{"compound": "tetragonal ThTe5", "space_group": "P4/mcc, No. 124", "method": "r2SCAN+rVV10", "cell volume (Z = 2) [Å³]": 427.1}
{"compound": "cubic TaWMo2", "space_group": "Fm-3m, No. 225", "method": "r2SCAN", "unit-cell volume (Z = 4) [Å³]": 258.6}
{"compound": "Al3PAsSb", "space_group": "P3m1", "method": "r2SCAN", "unit cell volume (6 atoms) [Å³]": 144.7}
{"compound": "orthorhombic WHfSi2", "space_group": "Imm2, No. 44", "method": "HISS", "unit-cell volume (Z = 2) [Å³]": 127.5, "volume per atom [Å³]": 15.93}
{"compound": "trigonal Hf2TiSi3C6", "space_group": "P31m, No. 157", "method": "SevenNet-0 (machine-learned potential)", "cell volume V [Å³]": 149.3, "number of atoms in the cell": 12}
{"compound": "monoclinic Li2Ta3N5", "space_group": "C2/m, No. 12", "method": "r2SCAN", "unit cell volume [Å³]": 396.8, "number of atoms in the cell": 40, "volume per atom [Å³]": 9.920}
{"compound": "tetragonal BeAg2TiS4", "space_group": "I-42m, No. 121", "method": "PBEsol", "unit-cell volume [Å³]": 312.2, "number of atoms in the cell": 16}
{"compound": "Co2ZnGe", "space_group": "P4/mmm", "method": "MACE-MPA-0 (machine-learned potential)", "volume of the unit cell (Z = 1) [Å³]": 47.43}
{"compound": "monoclinic Sr4AlSbO8", "space_group": "C2/m, No. 12", "method": "r2SCAN", "conventional cell volume (Z = 2) [Å³]": 381.5, "volume per atom [Å³]": 13.62}
{"compound": "tetragonal SrCuZnGe2", "space_group": "I-4m2, No. 119", "method": "PBEsol", "unit cell volume [Å³]": 186.0, "number of formula units Z": 2}
{"compound": "trigonal Ca3Sb5AsO18", "space_group": "P321, No. 150", "method": "r2SCAN", "unit-cell volume (27 atoms) [Å³]": 331.8}
{"compound": "HfSiC2", "space_group": "Pmc21", "method": "PBEsol", "unit cell volume [Å³]": 100.5, "number of atoms in the cell": 8, "volume per atom [Å³]": 12.56}